Crystal & Symmetry & Case & Functional & Result \\
\hline
CaBi2SnO6 & R3 & - & MACE-MPA-0 (machine-learned potential) & lowest optical phonon at the zone centre (negative if imaginary) 67.23 cm⁻¹ \\
La2PtCu4Ge3 & P-4m2 & - & r2SCAN & width of hyperbolic range 0.00 eV; mean interband ε2 from 800 to 2500 nm 36 \\
Pt12Cu3Ga & P4/mmm & - & r2SCAN & field gradient Vzz (Ga) -0.49 ×10²¹ V/m²; field gradient's asymmetry (Ga) 0.00; quadrupole coupling size (Ga) 2.03 MHz; highest NQR line (Ga) 1.02 MHz \\
RuBr2Cl2 & Cmmm & - & r2SCAN+rVV10 & electron effective mass 2.20 m_e \\
CdCu5As2S6Se2 & Pm & well-separated dopants & r2SCAN+SOC & density of states within about 0.4 eV of the Fermi level 0.288 states/eV per atom \\
NbV2C & Cmcm & (010) face, film 8.8 angstroms in thickness & vdW-DF3-opt1 & density of states within about 0.2 eV of the Fermi level 0.895 states/eV per atom \\
scandium orthoniobate (ScNbO4) & C2/m & - & G0W0+BSE & binding energy of the lowest direct exciton 0.778 eV; energy of the lowest bright exciton 4.820 eV; refractive index at 589 nm with excitons 2.141 \\
CuScGeTe3 & Cmcm & - & r2SCAN+rVV10 & states at the Fermi level per eV per atom of its element (Cu 3d) 0.078; states at the Fermi level per eV per atom of its element (Sc 3d) 0.062; states at the Fermi level per eV per atom of its element (Ge 4s) 0.010; states at the Fermi level per eV per atom of its element (Ge 4p) 0.15; states at the Fermi level per eV per atom of its element (Te 5s) 0.001; states at the Fermi level per eV per atom of its element (Te 5p) 0.13 \\
V4FeRu3 & Pmmm & - & r2SCAN & resistivity times mean free path along worst axis 11.8 ×10⁻¹⁶ Ω m²; spin polarisation of current -24 % \\
Zr3S3Se2Te & Cm & ε_biax = -4.5% in the (001) plane & r2SCAN+D3(BJ) & volume 24 Å³/atom \\
Mg2AlNbO6 & R3 & - & r2SCAN & bulk modulus 194 GPa \\
KAlH4P4O14 & P-1 & valence-band holes & r2SCAN + spin-orbit coupling & Seebeck coefficient at 900 K (doping 1e+18 per cm³) 811 μV/K; Seebeck coefficient at 900 K (doping 1e+19 per cm³) 613 μV/K; Seebeck coefficient at 900 K (doping 1e+20 per cm³) 414 μV/K; Seebeck coefficient at 900 K (doping 1e+21 per cm³) 214 μV/K \\